Calculated properties

Formula & Space group & Case & Theory & Remark & Result \\
\hline
Si0.625Ge0.375/Si0.125Ge0.875 on Si0.25Ge0.75(110) & - & - & HSE06+SOC & - & conduction-band edge of Si$_{0.125}$Ge$_{0.875}$ above that of Si$_{0.625}$Ge$_{0.375}$ 0.256 eV; valence-band edge of Si$_{0.625}$Ge$_{0.375}$ above that of Si$_{0.125}$Ge$_{0.875}$ -0.369 eV; theoretical bandgap of Si$_{0.625}$Ge$_{0.375}$ 0.939 eV; theoretical bandgap of Si$_{0.125}$Ge$_{0.875}$ 0.826 eV \\
Ga$_{4}$HgP$_{4}$Se & R3m & Vac$_{\mathrm{P}}$ defect, Wyckoff position 3a (0, 0, 0.05) & r²SCAN with HSE06 band edges & further charges may be stable & (2-/3-) triple acceptor level above the valence band 1.50 eV; (2-/3-) triple acceptor level below the conduction band 0.13 eV \\
Nb$_{4}$Mg$_{3}$O$_{12}$F$_{2}$ & R-3m & - & DFT-r2SCAN & - & shear modulus G 78 GPa; elastic modulus (E) 196 GPa \\
spinel CdLu$_{2}$S$_{4}$ & - & (111)-oriented surface, outermost layer a half-occupied layer of Lu, subsurface Cd & DFT-r2SCAN & - & perpendicular relaxation of the outermost lutetium atoms away from the slab's central plane -0.38 Å \\